First-principles data

[r²SCAN] Co2HPtTi [P4/mmm]: density = 11.36 g/cm3, cohesive energy (E_coh) = 4.73 eV/atom, N(EF) = 0.24 per eV per atom
[PBEsol+SOC] scandium monogermanide (ScGe) [Cmcm]: electronic DOS in a window of about ±0.2 eV centered on the Fermi energy = 0.499 states/eV per atom
[HSE06+D3] ZnGa2SiSb4 [I-4]: calculated electronic band gap = 0.7 eV
[PBEsol with the coupling to phonons] 1T-palladium diselenide: γ = 4.39 mJ/(mol K²)
[GGA-PBE] RbMnCrF6 [F-43m]: average volume per atom = 15 Å3/atom
[r²SCAN+rVV10] PtSe4SnTl2 [I4/mcm]: density = 7.97 g/cm3, energy above the lowest-energy combination of other phases = 54 meV/atom, cohesive energy (E_coh) = 3.58 eV/atom
[GGA-PBEsol] palladium diantimonide (PdSb2) [C2/c]: density = 7.841 g/cm3, mean NN distance = 2.595 Å, unit cell dimension a = 7.298 Å, lattice constant b = 6.760 Å, lattice constant c = 6.785 Å, conventional-cell β = 117.7 degrees [expt.: PdSb2 (pyrite, Pa-3): density = 8.625 g/cm³ (298 K)]
[r²SCAN+rVV10] Cs2F4OTi [P4/nmm]: average volume per atom = 21 Å3/atom
[DFT-LDA] zirconium monosulfide (ZrS) [P-6m2], in the unit cell of TiS: electronic DOS in a window of about ±0.2 eV centered on the Fermi energy = 0.222 states/eV per atom, mean Fermi speed = 2.794 10⁵ m/s
[HSE06@PBE] Ag3PS3 [R3c], in the unit cell of Ag3AsS3: calculated smallest valence-to-conduction band gap at the same k-point = 2.701 eV
[GGA-PBE] rhodium dioxide (RhO2) [P4_2/mnm], (110)-plane biaxial strain: -4.5%: average volume per atom = 10 Å3/atom
[r²SCAN] NiPt [Pm-3m] (remark: doubtful: it includes the strain energy of another functional's geometry): ΔE relative to the CuPt-type structure = 87.66 meV/atom
[r²SCAN] cubic FeSbV: G-modulus = 44 GPa
[GGA-PBEsol] fcc gold, (001)-plane biaxial strain: -1%: ρ(300 K) = 2 micro-ohm cm [expt.: unstrained Au (Fm-3m): resistivity = 2.2 μΩ cm (bulk value)]
[r²SCAN] Be4NbSY2 [R-3m]: bulk modulus B = 105 GPa
[r²SCAN+U] MnO4Sn [P-42_1m]: density = 6.17 g/cm3, energy above the lowest-energy combination of other phases = 50 meV/atom